DFT results

| compound | space group | system | functional | lowest optical phonon at the zone centre (negative if imaginary) [cm⁻¹] |
|---|---|---|---|---|
| alpha′-Ga₂S₃ | Cc | -1.5% uniaxial strain along [010] | r²SCAN | 73.02 |
| Cl₅SbSr₄ | Immm | - | GGA-PBEsol | 47.01 |